DFT results

Q: What does r2SCAN+SOC give for Hf<sub>4</sub>Si<sub>3</sub>Ge in Pm, monoclinic (lattice parameters set to Pt<sub>4</sub>Si<sub>3</sub>Ge values)?
A: The D(E) averaged from about 0.2 eV below to about 0.2 eV above E<sub>F</sub> is 0.250 states/eV per atom.

Q: What does r2SCAN+rVV10 give for amorphous Ge<sub>0.08</sub>As<sub>0.12</sub>S<sub>0.8</sub> (remark: a learned potential made the glass; this method failed its lab check; its conductivities tend to be low)?
A: The thermal conductivity (Allen-Feldman, 300 K) is 0.157 W/(m·K) and the thermal diffusivity D at T = 300 K is 0.116 mm²/s.

Q: What does r2SCAN with spin–orbit coupling give for Ga<sub>3</sub>Ru in P4<sub>2</sub>/mnm, tetragonal (remark: The undoped crystal's own electrons and holes change the coefficient by 10 μV/K or more up to 10¹⁸ per cm³ at 600 K and up to 10¹⁹ at 900 K, and the second set's often at heavier doping and lower temperature too. Those values hang on the gap, and on giving electrons and holes the same relaxation time. HSE06 gives these bands a gap of 0.80 eV)?
A: The intrinsic thermopower at 300 K is 447 μV K⁻¹, the intrinsic thermopower at 600 K is 311 μV K⁻¹ and the intrinsic thermopower at 900 K is 236 μV K⁻¹.

Q: What does r2SCAN+rVV10 give for U<sub>2</sub>YCs<sub>3</sub>Te<sub>6</sub> in C2/m, monoclinic?
A: The μ<sub>0M</sub> is 0.14 T.

Task: estimate the r2SCAN meta-GGA result for LaYRh2Ga2 in P-3m1.
Answer: electric field gradient (EFG) V<sub>zz</sub> at lanthanum nuclei -12.4 ×10²¹ V/m², asymmetry parameter η of the La EFG tensor 0.00, La NQCC (absolute value) 61.8 MHz, La NQR frequency ν<sub>NQR</sub> (highest line) 13.2 MHz, electric field gradient (EFG) V<sub>zz</sub> at yttrium nuclei -3.66 ×10²¹ V/m² and asymmetry parameter η of the Y EFG tensor 0.00

Q: What does r2SCAN meta-GGA give for Ag<sub>2</sub>K<sub>2</sub>GeS<sub>4</sub> in Fddd, orthorhombic (for T = 300 K)?
A: The lattice thermal conductivity along the a axis within a single 100 nm grain is 0.73 W/(m·K), the b-axis κ<sub>ph</sub> within one 100 nm crystallite is 0.38 W/(m·K) and the κ<sub>L</sub> ∥ c (within one 100 nm grain) is 0.49 W/(m·K).

Task: estimate the r2SCAN meta-GGA result for the SnGa<sub>3</sub>Zn<sub>4</sub>Sr<sub>2</sub> (100) surface in P-4m2, tetragonal (SrZn<sub>2</sub>GaSn-terminated, with SrZn<sub>2</sub>Ga<sub>2</sub> beneath).
Answer: work function φ 3.81 eV

Task: estimate the r2SCAN+rVV10 result for Ca<sub>2</sub>TeSe in R-3m, rhombohedral.
Answer: electric field gradient (EFG) V<sub>zz</sub> at selenium nuclei -2.52 ×10²¹ V/m² and asymmetry parameter η of the Se EFG tensor 0.00

Task: estimate the GW (G0W0 from r2SCAN) result for In<sub>2</sub>O<sub>5</sub>P in P-1, triclinic.
Answer: calculated smallest valence-to-conduction band separation at the same k-point 4.26 eV, quasi-particle pole strength at the valence band top 0.80, Z factor at the conduction band edge 0.82, calculated fundamental gap including spin–orbit effects 4.07 eV and calculated smallest direct gap including spin–orbit coupling (SOC) 4.27 eV

Q: What does HSE06 hybrid DFT give for RhSrSi<sub>3</sub> in I4mm, tetragonal?
A: The E<sub>f</sub> is -0.65 eV per atom.

Task: estimate the r2SCAN meta-GGA result for WCe<sub>2</sub>N<sub>4</sub> in I4/mmm, tetragonal.
Answer: shortest W–N distance 1.97 Å and shortest Ce–N distance 2.27 Å

Q: What does r2SCAN meta-GGA give for Pd3SbAs in C2/m?
A: The bulk modulus B is 111 GPa.

Q: What does r2SCAN meta-GGA give for GeNb4Se8 in P63/mmc?
A: The spectral width of the hyperbolic regime is 0.20 eV and the mean interband ε″ (800–2500 nm) is 4.1.

Q: What does HSE06 hybrid DFT give for Pb<sub>2</sub>AuNi in P-3m1, trigonal?
A: The volume per atom is 21.7 A^3/atom.

Task: estimate the r2SCAN meta-GGA result for PtCoCuS<sub>4</sub> in Imma, orthorhombic.
Answer: rms displacement of Pt along the a axis at 298 K 0.060 Å, root mean square displacement (RMSD) of Pt along the crystallographic b axis at 298 K 0.056 Å, 298 K rms displacement ⟨u_c²⟩^(1/2) of platinum atoms 0.057 Å, rms displacement of S along the a axis at 298 K 0.069 Å, root mean square displacement (RMSD) of S along the crystallographic b axis at 298 K 0.069 Å and 298 K rms displacement ⟨u_c²⟩^(1/2) of sulfur atoms 0.068 Å

Q: What does r2SCAN+rVV10 give for Ir<sub>2</sub>La<sub>6</sub>TeSe<sub>3</sub> in C2/m, monoclinic?
A: The elastic shear modulus is 31.6 GPa, the Young modulus is 81.9 GPa, the Poisson coefficient is 0.30, the mass density is 7.55 g/cm^3, the bulk modulus −V(∂P/∂V) is 66.7 GPa and the universal elastic anisotropy (A<sub>U</sub>) is 0.47.